DFT results

crystal	space group	method	result
monoclinic CuOF$_2$	C2/m, no. 12	r2SCAN+rVV10	a-axis hole effective mass 3.9 mₑ; b-axis hole mass m$_h$,b 17 mₑ
tetragonal Sr$_3$Cu$_2$O$_4$F$_2$	I4/mmm, no. 139	r2SCAN meta-GGA	hole effective mass m$_h$* in the (001) plane 0.33 mₑ
KCrP2Se5S2	C2	r2SCAN+rVV10	m$_h$* along [101] 2.5 mₑ; effective mass of holes in a direction inclined at 16° to [10$\bar{1}$] 12 mₑ; b-axis hole mass m$_h$,b 14 mₑ